First-principles data

We ran DFT-HSE06 on cubic PdInSn (F-43m) and found that its computed band gap is 0.00 eV.
When tetragonal Nb3ZnPt4 (I4/mmm) is calculated with DFT-PBEsol, the computed band gap is 0.00 eV.
When YZnInSe3 (Cmcm) is calculated with DFT-HSE06, the computed band gap is 2.18 eV.
When tetragonal CdTe (P4_2/mnm) is calculated with DFT-HSE06, the computed band gap is 1.64 eV. In the lab, CdTe (phase not stated) shows a band gap of 1.5 eV (bulk crystal).
When cubic La3Sc5O12 (Ia-3d) is calculated with DFT-HSE06, the computed band gap is 5.23 eV.
When orthorhombic Ti3O (Cmcm) is calculated with DFT-PBEsol, the computed band gap is 0.00 eV.
When trigonal TiNbNi2Zn2 (P-3m1) (20 GPa) is calculated with DFT-HSE06, the computed band gap is 0.00 eV.
When RbLi2I3 (Imm2) is calculated with DD-r2SCANH with spin-orbit coupling, the computed band gap is 5.92 eV.
We ran mBEEF on cubic Au3In (Pm-3m) and found that its computed band gap is 0.00 eV.
When rhombohedral ScVO3 (R-3) is calculated with DFT-HSE06, the computed band gap is 2.97 eV.
We ran DFT-HSE06 on Na3SmSb2 (Ia-3) (remark: 4f levels left out) and found that its computed band gap is 1.86 eV.
We ran r2SCAN+SOC on cubic BaWSe3 (Pm-3m) and found that its computed band gap is 0.00 eV.